Simulation summary

| compound | space group | functional | remark | result |
|---|---|---|---|---|
| Ag1 Sn1 Th1 | P6$_3$/mmc | r2SCAN | - | energy above the hull (EAH) 0.0 meV per atom; energy of cohesion 4.49 eV atom⁻¹; Fermi-level density of states 0.54 per eV per atom; unrenormalised electronic heat capacity coefficient 3.84 mJ/(mol K²); ρ 9.99 g/cm³; ΔH$_f$ (incl. SOC) -0.468 eV atom⁻¹ |
| Ag4 Se8 Sn3 | R$\bar{3}$m | r²SCAN+rVV10 | - | energy above the hull (EAH) 27 meV per atom; energy of cohesion 3.27 eV atom⁻¹; Fermi-level density of states 0.21 per eV per atom; unrenormalised electronic heat capacity coefficient 7.7 mJ/(mol K²); ρ 6.41 g/cm³; ΔH$_f$ (incl. SOC) -0.286 eV atom⁻¹ |
| PtAgAu | P3m1 | r2SCAN | - | energy above the hull (EAH) 20 meV per atom; energy of cohesion 4.03 eV atom⁻¹; Fermi-level density of states 0.37 per eV per atom; unrenormalised electronic heat capacity coefficient 2.58 mJ/(mol K²); ρ 16.78 g/cm³; ΔH$_f$ (incl. SOC) -0.037 eV atom⁻¹ |
| Pd1 Sn1 Sr1 | Pnma | r2SCAN | - | energy above the hull (EAH) 19 meV per atom; energy of cohesion 3.84 eV atom⁻¹; Fermi-level density of states 0.38 per eV per atom; unrenormalised electronic heat capacity coefficient 2.70 mJ/(mol K²); ρ 6.98 g/cm³; ΔH$_f$ (incl. SOC) -0.787 eV atom⁻¹ |
| Ca1 Cu3 La1 | Cmcm | r2SCAN | - | energy above the hull (EAH) 12 meV per atom; energy of cohesion 3.69 eV atom⁻¹; Fermi-level density of states 0.59 per eV per atom; unrenormalised electronic heat capacity coefficient 6.95 mJ/(mol K²); ρ 5.61 g/cm³ |
| Pt1 Si1 Tm1 | Pnma | r2SCAN | 4f levels left out | energy above the hull (EAH) 6 meV per atom; Fermi-level density of states 0.38 per eV per atom; unrenormalised electronic heat capacity coefficient 2.67 mJ/(mol K²); ρ 12.09 g/cm³; ΔH$_f$ (incl. SOC) -1.299 eV atom⁻¹ |
| CoAuTe4 | P2/m | r²SCAN+rVV10 | - | energy above the hull (EAH) 6 meV per atom; energy of cohesion 3.26 eV atom⁻¹; Fermi-level density of states 0.25 per eV per atom; unrenormalised electronic heat capacity coefficient 3.54 mJ/(mol K²); ρ 8.38 g/cm³; ΔH$_f$ (incl. SOC) -0.124 eV atom⁻¹ |
| Ca1 Ir1 Zn11 | C2/m | r2SCAN | - | energy above the hull (EAH) 33 meV per atom; energy of cohesion 2.17 eV atom⁻¹; Fermi-level density of states 0.36 per eV per atom; unrenormalised electronic heat capacity coefficient 11.0 mJ/(mol K²); ρ 7.89 g/cm³; ΔH$_f$ (incl. SOC) -0.217 eV atom⁻¹ |
| As3 P1 S3 Y8 | R$\bar{3}$m | r2SCAN | - | energy above the hull (EAH) 28 meV per atom; energy of cohesion 5.49 eV atom⁻¹; Fermi-level density of states 0.44 per eV per atom; unrenormalised electronic heat capacity coefficient 15.6 mJ/(mol K²); ρ 4.88 g/cm³ |
| La2Zn2Sn | P4/mbm | r2SCAN | - | energy above the hull (EAH) 77 meV per atom; energy of cohesion 3.37 eV atom⁻¹; Fermi-level density of states 0.51 per eV per atom; unrenormalised electronic heat capacity coefficient 6.00 mJ/(mol K²); ρ 6.82 g/cm³; ΔH$_f$ (incl. SOC) -0.562 eV atom⁻¹ |
| SrGa$_2$ (strontium digallide) | Imma | r2SCAN | - | energy above the hull (EAH) 49 meV per atom; energy of cohesion 3.04 eV atom⁻¹; Fermi-level density of states 0.16 per eV per atom; unrenormalised electronic heat capacity coefficient 1.11 mJ/(mol K²); ρ 5.37 g/cm³ |
| Ga5 Mg1 Pd2 | Immm | r2SCAN | - | energy above the hull (EAH) 70 meV per atom; energy of cohesion 3.36 eV atom⁻¹; Fermi-level density of states 0.31 per eV per atom; unrenormalised electronic heat capacity coefficient 5.76 mJ/(mol K²); ρ 7.19 g/cm³ |